Computed values

We ran r2SCAN+rVV10 on Sr2Sn(OH)8 (space group #14) and found that its mean atoms-in-molecules (AIM) basin volume for Sr is 17.2 Å3, its mean atoms-in-molecules (AIM) basin volume for Sn is 9.8 Å3, its mean atoms-in-molecules (AIM) basin volume for O is 16.1 Å3 and its mean atoms-in-molecules (AIM) basin volume for H is 2.1 Å3.
When Co3IrPt4 (space group #51) is calculated with r2SCAN, the mean atoms-in-molecules (AIM) basin volume for Co is 10.0 Å3, the mean atoms-in-molecules (AIM) basin volume for Ir is 15.2 Å3 and the mean atoms-in-molecules (AIM) basin volume for Pt is 16.4 Å3.
When InAlO3 (space group Pnma) is calculated with r2SCAN, the mean atoms-in-molecules (AIM) basin volume for In is 11.0 Å3, the mean atoms-in-molecules (AIM) basin volume for Al is 3.2 Å3 and the mean atoms-in-molecules (AIM) basin volume for O is 11.6 Å3.
We ran r2SCAN on Cu2Th3S7 (space group #173) and found that its mean atoms-in-molecules (AIM) basin volume for Cu is 12.6 Å3, its mean atoms-in-molecules (AIM) basin volume for Th is 20.2 Å3 and its mean atoms-in-molecules (AIM) basin volume for S is 23.7 Å3.